Simulation summary

dielectric-dependent PBE0 run on Si–HoO₀.₉₁N₀.₃₉ interface (remark: a learned potential made the glass; this method failed its lab check; 4f levels left out) finished: computed E_g of the dielectric = 3.429 eV